Within r2SCAN+U, CuO (Pnma) is found to have a magnetic moment per formula unit of 0.00 μB.
W3Co2Al (P2) was studied in r2SCAN (remark: the magnetic order is undecided), where its magnetic moment per formula unit equals 2.14 μB.
Within HSE06, NaBaSbSe₃ (P2₁/c) is found to have a magnetic moment per formula unit of 0.00 μB.
Pb₈NiSi₆O₂₁ (R3̄c) was studied in r2SCAN (remark: the magnetic order is undecided), where its magnetic moment per formula unit equals 0.00 μB.
Within r2SCAN+rVV10, ScInS₃ (R3c) is found to have a magnetic moment per formula unit of 0.00 μB.
Within r2SCAN, Li3P2 (I4/mmm) is found to have a magnetic moment per formula unit of 0.00 μB.
Within r2SCAN+U, Ac₂Ti₃O₉ (P4/mmm) is found to have a magnetic moment per formula unit of 0.00 μB.
Within PBE, SrPt2 (Fd-3m) is found to have a magnetic moment per formula unit of 0.00 μB.
LiMgCuSn (F4̄3m) was studied in r2SCAN, where its magnetic moment per formula unit equals 0.00 μB.
Within PBE, Th₂TeI₂ (R3̄m) is found to have a magnetic moment per formula unit of 0.00 μB.
ScIrO₃ (R3̄) was studied in r2SCAN, where its magnetic moment per formula unit equals 0.00 μB.
ReOs3Ir3 (Pbcm) was studied in r2SCAN, where its magnetic moment per formula unit equals 0.00 μB.
Hf₃Ir₃Co₃AlIn₂ (Imm2) was studied in PBEsol (remark: another spin order may be lower), where its magnetic moment per formula unit equals 3.00 μB.
VBe₁₆Sn₇Ge₈As₃₂ (P4̄) was studied in r2SCANh (remark: the magnetic order is undecided), where its magnetic moment per formula unit equals 1.00 μB.
Fe₂Co₅Pt₃ (P3m1) was studied in PBEsol (remark: another spin order may be lower), where its magnetic moment per formula unit equals 14.27 μB.
Within r2SCAN, Co₂RhIr (R3m) is found to have a magnetic moment per formula unit of 0.00 μB.
Fe₇Sb (Im3̄m) was studied in r2SCAN, where its magnetic moment per formula unit equals 18.65 μB.
Within PBEsol, Cs₃Mn₂CrF₁₂ (Amm2) (remark: another spin order may be lower) is found to have a magnetic moment per formula unit of 11.00 μB.
HfVCo (Amm2) was studied in r2SCAN, where its magnetic moment per formula unit equals 0.00 μB.
CaHf₂TaHg₂ (P4/mmm) was studied in r2SCAN, where its magnetic moment per formula unit equals 0.00 μB.
Within r2SCAN+rVV10, TiTaCo2SiP (P-4m2) is found to have a magnetic moment per formula unit of 0.00 μB.
LiRuCl₆ (R3̄) was studied in r2SCAN (remark: not the ground state), where its magnetic moment per formula unit equals 3.00 μB.
MnFe₃V₂(PO₄)₆ (P1) was studied in r2SCAN+U, where its magnetic moment per formula unit equals 1.00 μB.
Within PBEsol, LiSrO (P4/nmm) is found to have a magnetic moment per formula unit of 0.00 μB.
Within r2SCAN, Fe₄Ga (R3̄m) is found to have a magnetic moment per formula unit of 10.03 μB.
Within HSE06+D3, Bi₃InS₆ (R3m) is found to have a magnetic moment per formula unit of 0.00 μB.
Ac₂CoTiO₆ (C2/m) was studied in r2SCAN+U, where its magnetic moment per formula unit equals 0.00 μB.
Within r2SCAN+rVV10, Ag₂CdGeTe₃Se (Cm) is found to have a magnetic moment per formula unit of 0.00 μB.
Within r2SCAN+rVV10, TiTa₄Nb₄ (I4/mmm) is found to have a magnetic moment per formula unit of 0.00 μB.
Within r2SCAN, Co6B (Pbcm) is found to have a magnetic moment per formula unit of 9.73 μB.
Ag₂GaAlS₄ (I4̄) was studied in HSE06, where its magnetic moment per formula unit equals 0.00 μB.
Within WC, UPAs (P4/nmm) (remark: other calculations of this phase find no net moment) is found to have a magnetic moment per formula unit of 1.28 μB.